Simulation summary

gamma-titanium monoaluminide by PET-OMAD-S (machine-learned potential) -> lowest q = 0 optical phonon frequency ν_opt (minus sign if imaginary) 267.6 1/cm
Li2O (Fm-3m), +2.25% shear strain between [001] and [110] by WC -> lowest q = 0 optical phonon frequency ν_opt (minus sign if imaginary) 418.1 1/cm
cubic dirubidium telluride by DFT-PBEsol -> lowest q = 0 optical phonon frequency ν_opt (minus sign if imaginary) 71.94 1/cm
La2TiScO6 (lanthanum titanium scandium oxide) (R-3) by SevenNet-0 (machine-learned potential) -> lowest q = 0 optical phonon frequency ν_opt (minus sign if imaginary) -48.96 1/cm
TaVMoC2 (tantalum vanadium molybdenum carbide) (R3m) by DFT (r2SCAN) -> lowest q = 0 optical phonon frequency ν_opt (minus sign if imaginary) 107.8 1/cm
intermetallic TiNbAl2 (I4/mmm) by PET-OMat-S (machine-learned potential) -> lowest q = 0 optical phonon frequency ν_opt (minus sign if imaginary) 135.2 1/cm
zinc aluminate spinel (Fd-3m) by DFT-PBEsol -> lowest q = 0 optical phonon frequency ν_opt (minus sign if imaginary) 187.8 1/cm, direction-averaged lattice contribution to the thermal conductivity at 300 K 28.35 W/(m K), mean κ_lat of the monoisotopic crystal at T = 300 K 29.12 W/(m K); vs observed: thermal conductivity 27.3 W/(m K) (ceramic, 97.0% dense, xenon flash)
fluorite cadmium(II) fluoride (Fm-3m), using the CaF2 cell parameters by PET-OMat-S (machine-learned potential) -> lowest q = 0 optical phonon frequency ν_opt (minus sign if imaginary) 189.1 1/cm
CdHgS2 (P3m1) by DFT-PBEsol -> lowest q = 0 optical phonon frequency ν_opt (minus sign if imaginary) 30.48 1/cm
BeSTe4 (I-4) by MACE-MPA-0 (machine-learned potential) -> lowest q = 0 optical phonon frequency ν_opt (minus sign if imaginary) -66.35 1/cm
HfRuPtSi2 (hafnium ruthenium platinum silicide) (I-4m2) by DFT-PBEsol -> lowest q = 0 optical phonon frequency ν_opt (minus sign if imaginary) 82.54 1/cm, ρ_ph(300 K) in the ab plane 29.62 uOhm cm, phonon-induced electrical resistivity in the c direction at 300 K 14.47 uOhm cm, electron-phonon mass enhancement parameter λ 0.461, average distance an electron travels between collisions at 300 K 6.425 nm
Ca3S2Se (P-6m2) by DFT-PBEsol -> lowest q = 0 optical phonon frequency ν_opt (minus sign if imaginary) 105.1 1/cm, direction-averaged optical dielectric constant 5.458, directionally averaged long-wavelength refractive index 2.336, double refraction (n_e − n_o) 0.061
B2NP (P-4m2) by PET-MAD-S 1.6+D3(BJ) (machine-learned potential) -> lowest q = 0 optical phonon frequency ν_opt (minus sign if imaginary) 278.8 1/cm
intermetallic LiPb2Sn (Fm-3m) by DFT-PBEsol -> lowest q = 0 optical phonon frequency ν_opt (minus sign if imaginary) 54.91 1/cm
ordered Cd0.5Hg0.5Se (P3m1) by PET-OMAD-S (machine-learned potential) -> lowest q = 0 optical phonon frequency ν_opt (minus sign if imaginary) 23.66 1/cm
YSc2AlN4 (yttrium scandium aluminum nitride) (Cmmm) by PET-OMAD-S+D3(BJ) (machine-learned potential) -> lowest q = 0 optical phonon frequency ν_opt (minus sign if imaginary) 133.7 1/cm